Computed values

We ran MS1 on Cd4PbS5 [I4/mmm] and found that its cell volume V is 438.0 Å³ and its number of formula units Z is 2.

When La2Ir3AuSb4 [P-4m2] is calculated with DFT-r2SCAN, the cell volume V (Z = 1) is 225.5 Å³.

When Ca3MgF8 [Cmmm] is calculated with PET-MAD-S 1.6 (machine-learned potential), the cell volume V is 301.9 Å³, the number of atoms in the cell is 24 and the volume per atom is 12.58 Å³.

We ran DFT (LDA) on chalcopyrite ZnSiP2 [I-42d] and found that its cell volume V is 292.3 Å³ and its number of atoms in the cell is 16.